Q: What does mBEEF give for WTi3C4 [I4/mmm]?
A: The unit cell volume is 159.9 Å³ and the number of formula units Z is 2.

Q: What does MACE-MPA-0 (machine-learned potential) give for Ta3Pd2PtIn3 [P-62m, no. 189]?
A: The unit cell volume is 159.3 Å³ and the number of formula units Z is 1.

Task: estimate the r²SCAN+SOC result for Sc3Cu2Li [P4/mmm, no. 123].
Answer: unit cell volume (Z = 1) 111.1 Å³ and volume per atom 18.52 Å³

Task: estimate the r²SCAN result for SrMgZn4 [F-43m, no. 216].
Answer: unit cell volume 463.7 Å³ and number of formula units Z 4

Q: What does PBEsol give for FeCoNi2 [P4mm, no. 99]?
A: The unit cell volume is 42.36 Å³ and the number of atoms in the cell is 4.

Q: What does r²SCAN give for Hf3Nb2Si3 [P63/mcm]?
A: The unit cell volume is 278.9 Å³, the number of atoms in the cell is 16 and the volume per atom is 17.43 Å³.

Q: What does PET-OMat-S (machine-learned potential) give for SnGe7 [P-4m2, no. 115]?
A: The unit cell volume is 203.9 Å³ and the number of formula units Z is 1.

Q: What does r²SCAN give for Sc2Zr5In [Amm2]?
A: The unit cell volume (16 atoms) is 372.3 Å³.

Task: estimate the MACE-MPA-0 (machine-learned potential) result for LaCoInGa [Cmmm, no. 65].
Answer: unit cell volume (16 atoms) 352.7 Å³ and volume per atom 22.04 Å³

Q: What does PBEsol give for CaCdSn2P4 [I-4, no. 82]?
A: The unit cell volume (Z = 2) is 428.4 Å³.

Task: estimate the r²SCAN+rVV10 result for AgInO(AsO4) [P-1, no. 2].
Answer: unit cell volume (Z = 4) 433.9 Å³ and volume per atom 13.56 Å³

Task: estimate the BLYP result for hexagonal Y2O3 [P-3m1, no. 164].
Answer: unit cell volume 71.52 Å³, number of atoms in the cell 5 and volume per atom 14.30 Å³

Q: What does OFR2 give for Lu2Y2GaN5 [R-3m, no. 166]?
A: The unit cell volume (hexagonal axes) is 386.5 Å³ and the number of atoms in the cell is 30.

Q: What does PBEsol give for CaHgBi [F-43m]?
A: The unit cell volume (Z = 4) is 365.4 Å³.

Q: What does MACE-MPA-0 (machine-learned potential) give for Ta2WMoP4 [Pmm2, no. 25]?
A: The unit cell volume is 118.1 Å³ and the number of formula units Z is 1.

Q: What does r²SCAN+rVV10 give for W4As2Se11 [P3, no. 143]?
A: The unit cell volume is 423.8 Å³ and the number of formula units Z is 1.

Q: What does r²SCAN give for Y2TaNbN4O2 [Pm, no. 6]?
A: The unit cell volume is 130.3 Å³ and the number of formula units Z is 1.

Q: What does PBE give for Mg2SnGeO6 [R3, no. 146]?
A: The unit cell volume (hexagonal axes) is 333.9 Å³ and the number of atoms in the cell is 30.

Task: estimate the PBEsol result for GdNi2P2 [I4/mmm, no. 139].
Answer: unit cell volume (10 atoms) 138.1 Å³

Task: estimate the HSE06 result for LiAg3O2 [Amm2, no. 38].
Answer: unit cell volume 168.9 Å³ and number of formula units Z 2

Q: What does HSE06 give for Pb2ZnTeO6 [R-3]?
A: The unit cell volume (hexagonal axes) is 386.7 Å³, the number of formula units Z is 3 and the volume per atom is 12.89 Å³.

Q: What does PBEsol give for Au?
A: The unit cell volume is 68.98 Å³ and the number of atoms in the cell is 4.

Task: estimate the PBEsol result for NiAuIn2 [P2/m, no. 10].
Answer: unit cell volume 232.0 Å³, number of atoms in the cell 12 and volume per atom 19.33 Å³

Task: estimate the r²SCAN+rVV10 result for Sb2TeS2 [P21/c, no. 14].
Answer: unit cell volume (Z = 4) 572.8 Å³